| compound | symmetry | functional | result |
|---|---|---|---|
| orthorhombic ordered PbZr0.6Ti0.4O3 | Cmm2, No. 35 | r2SCAN | volume of the unit cell 697.5 Å³; number of atoms in the cell 50 |
| Ba3ZrHf2O9 | Cmmm | PBE | volume of the unit cell (Z = 2) 446.0 Å³; volume per atom 14.87 Å³ |
| tetragonal Li8Ge | I4/mmm, No. 139 | PBEsol | volume of the unit cell 317.6 Å³; number of formula units Z 2 |
| cubic Ca3Pt6Al2 | Im-3m, No. 229 | r2SCAN | volume of the unit cell (Z = 4) 854.5 Å³ |
| Sc2NaInSe4 | P2/m | SG4 | volume of the unit cell 187.0 Å³; number of formula units Z 1 |
| cubic Sc6Mg2N | Fm-3m, No. 225 | PBEsol | volume of the unit cell (36 atoms) 740.5 Å³ |
| cubic CdLa3O | Pm-3m, No. 221 | SG4 | volume of the unit cell (5 atoms) 125.5 Å³ |
| KBiS2 | R3m | optB88-vdW | volume of the unit cell (hexagonal axes) 335.7 Å³; number of formula units Z 3 |
| hexagonal TaNiCu | P-6m2, No. 187 | SG4 | volume of the unit cell (3 atoms) 39.05 Å³ |
| trigonal AlBAs2 | P-3m1, No. 164 | LDA | volume of the unit cell (Z = 2) 140.1 Å³ |
| Ra2SrCd6As6 | P-31m | HSE06 | volume of the unit cell 418.6 Å³; number of formula units Z 1 |
| orthorhombic FeBiO4 | Cmmm, No. 65 | r²SCAN+rVV10 | volume of the unit cell (Z = 2) 143.9 Å³ |
| Ti4Ta2CoNi | P4/mmm | EAM (force field) | volume of the unit cell (Z = 1) 128.8 Å³ |
| orthorhombic PdAg24Sn7 | Imm2, No. 44 | r2SCAN | volume of the unit cell 1185 Å³; number of atoms in the cell 64; volume per atom 18.52 Å³ |
| hexagonal CaMg4Hf | P-6m2, No. 187 | revPBE | volume of the unit cell (12 atoms) 303.9 Å³ |
| hexagonal CaAgP | P63/mmc, No. 194 | MACE-MPA-0 (machine-learned potential) | volume of the unit cell (6 atoms) 127.3 Å³ |
| SrIrO3 | Cmcm | SevenNet-l3i5 (machine-learned potential) | volume of the unit cell (Z = 4) 253.3 Å³ |
| Al4Pb | I4/m | TPSS | volume of the unit cell (10 atoms) 198.5 Å³ |
| Y2Sc4AlN7 | Imm2 | PET-OMat-S (machine-learned potential) | volume of the unit cell 339.7 Å³; number of atoms in the cell 28; volume per atom 12.13 Å³ |
| tetragonal Ba2Ca2Sb2O | I4/mmm, No. 139 | SCAN | volume of the unit cell (Z = 2) 424.2 Å³; volume per atom 30.30 Å³ |
| rhombohedral Ga2AlN3 | R3, No. 146 | PET-OMat-S (machine-learned potential) | volume of the unit cell (hexagonal axes) 409.3 Å³; number of formula units Z 6 |
| RuNbO4 | Cmmm | SevenNet-0 (machine-learned potential) | volume of the unit cell (12 atoms) 139.1 Å³; volume per atom 11.59 Å³ |
| trigonal Pd2CuIn | P3m1, No. 156 | PBEsol | volume of the unit cell 61.94 Å³; number of formula units Z 1; volume per atom 15.48 Å³ |
| hexagonal WSnS2Se2 | P-6m2, No. 187 | HSE06+D3(BJ) | volume of the unit cell (Z = 1) 120.8 Å³ |
| rhombohedral AgPbP | R3m, No. 160 | r2SCAN | volume of the unit cell (hexagonal axes) 265.2 Å³; number of formula units Z 3; volume per atom 29.46 Å³ |
| tetragonal ZrV2Ga4 | I4/mmm, No. 139 | r2SCAN | volume of the unit cell (14 atoms) 217.3 Å³ |
| orthorhombic LaIrIn2 | Cmcm, No. 63 | SOGGA | volume of the unit cell 358.4 Å³; number of atoms in the cell 16; volume per atom 22.40 Å³ |
| orthorhombic Ag7In | Fmmm, No. 69 | OFR2 | volume of the unit cell 553.6 Å³; number of atoms in the cell 32; volume per atom 17.30 Å³ |
| trigonal SrMgAu2Ga2 | P-3m1, No. 164 | SevenNet-0 (machine-learned potential) | volume of the unit cell 132.2 Å³; number of atoms in the cell 6 |
| tetragonal Cs6Au4BrCl | I4/mmm, No. 139 | r2SCAN | volume of the unit cell 931.8 Å³; number of formula units Z 2 |
| cubic ordered Si0.5Sn0.5 | Pm-3m, No. 221 | LDA | volume of the unit cell 40.26 Å³; number of atoms in the cell 2; volume per atom 20.13 Å³ |
| C5FeS5 | C2/c | LDA | volume of the unit cell 881.4 Å³; number of atoms in the cell 44; volume per atom 20.03 Å³ |